First-principles data

1. NaSr4O4F (space group I4/m): DFT (r2SCAN) unit cell volume (Z = 2) 334.0 Å³
2. Sc2InN3 (space group No. 71): DFT (PBEsol) unit cell volume (12 atoms) 140.0 Å³, volume per atom 11.67 Å³
3. FrBePO4 (space group Pnma): DFT (r2SCAN) unit cell volume 408.2 Å³, number of atoms in the cell 28
4. CaFePN (space group No. 129): DFT (r2SCAN) unit cell volume 106.5 Å³, number of atoms in the cell 8
5. orthorhombic LaInO3 (space group No. 62): PET-OMat-S (machine-learned potential) unit cell volume (20 atoms) 289.4 Å³
6. Y2ZrC2Cl2 (space group R-3m): DFT (PBE) unit cell volume (hexagonal axes) 428.2 Å³, number of formula units Z 3
7. RaCaGe (space group No. 129): r2SCAN+rVV10 unit cell volume (6 atoms) 210.4 Å³, volume per atom 35.06 Å³
8. ZnAlN (space group Pm): DFT (r2SCAN) unit cell volume 948.5 Å³, number of atoms in the cell 78
9. Lu2ZnSi (space group No. 123): SevenNet-0 (machine-learned potential) unit cell volume 80.77 Å³, number of atoms in the cell 4
10. K2MoOCl5 (space group I4mm): r2SCAN+U+rVV10 unit cell volume (Z = 2) 444.8 Å³, volume per atom 24.71 Å³
11. SnSi3O8 (space group No. 65): r2SCAN+D3(BJ)-ATM unit cell volume 210.1 Å³, number of formula units Z 2, volume per atom 8.753 Å³
12. Ta4S9 (space group No. 51): r2SCAN+rVV10 unit cell volume 518.4 Å³, number of atoms in the cell 26, volume per atom 19.94 Å³
13. SrCo2As2 (space group No. 139): DFT (PBE) unit cell volume (Z = 2) 183.1 Å³
14. Ta3Se12I (space group No. 128): DFT (r2SCAN) unit cell volume 1813 Å³, number of atoms in the cell 64
15. Co2Sb2O5 (space group P21/c): r2SCAN+U+rVV10 unit cell volume (18 atoms) 238.7 Å³
16. Au2HgO4 (space group No. 88): MACE-MPA-0 (machine-learned potential) unit cell volume (Z = 4) 392.7 Å³